We ran PET-OMat-S (machine-learned potential) on PdP₂ (palladium diphosphide) in No. 205 (cell parameters taken from NiP₂) and found that its bulk modulus is 297 GPa.
When Ca₃Rh₇Ga₂ in No. 166 is calculated with r2SCAN meta-GGA, the bulk modulus is 140 GPa.
When HgCd₂SeS₂ in No. 36 is calculated with r2SCAN+rVV10, the bulk modulus is 59 GPa.
We ran r2SCAN meta-GGA on Zr₄AsN₃ in No. 194 and found that its bulk modulus is 216 GPa.
When HfFeSb in No. 216 is calculated with r2SCAN meta-GGA, the bulk modulus is 127 GPa.
We ran r2SCAN meta-GGA on MoSb2O6 in P-1 and found that its bulk modulus is 48 GPa.
When Sr₅Bi₃O in No. 140 is calculated with r2SCAN+rVV10, the bulk modulus is 35 GPa.
We ran r2SCAN+rVV10 on C₆H₁₀Cl₆O₂ in No. 14 and found that its bulk modulus is 11 GPa.
When Sr₆Ga₂RuO₁₂ in No. 12 is calculated with r2SCAN meta-GGA, the bulk modulus is 124 GPa.
When KBaP₃O₉ in No. 2 is calculated with r2SCAN+rVV10, the bulk modulus is 47 GPa.
When Y₂PdSn in No. 225 is calculated with r2SCAN+rVV10, the bulk modulus is 84 GPa.
We ran r2SCAN meta-GGA on YbAl₂Ge₂ in No. 164 and found that its bulk modulus is 68 GPa.